{"compound": "tetragonal Sc2MgIr", "space_group": "#123", "method": "DFT-r2SCAN", "states at the Fermi level [per eV per atom]": 0.64}
{"compound": "black P", "space_group": "Cmce", "system": "C on P's site, in the growth that favours it most", "method": "r2SCAN+rVV10 with HSE06 band edges", "formation energy with Fermi level at valence band top (charge 0) [eV]": 1.89, "formation energy with Fermi level at valence band top (charge -1) [eV]": 1.91}
{"compound": "IrIn3", "space_group": "Pnma", "system": "at 300 K", "method": "DFT-r2SCAN", "remark": "metallic, and in good metals electrons carry most of the heat; the lattice part leaves out scattering by electrons, so may be too high", "lattice thermal conductivity within one 100 nm grain (a) [W/(m K)]": 1.4, "lattice thermal conductivity within one 100 nm grain (b) [W/(m K)]": 1.7, "lattice thermal conductivity within one 100 nm grain (c) [W/(m K)]": 1.4}
{"compound": "triclinic MgIn6WO12", "space_group": "#2", "method": "r2SCAN+U", "elastic constant (C24) [GPa]": -27.1, "elastic constant (C25) [GPa]": -6.1, "elastic constant (C26) [GPa]": 2.7, "elastic constant (C34) [GPa]": -6.9, "elastic constant (C35) [GPa]": -22.3, "elastic constant (C36) [GPa]": -8.8}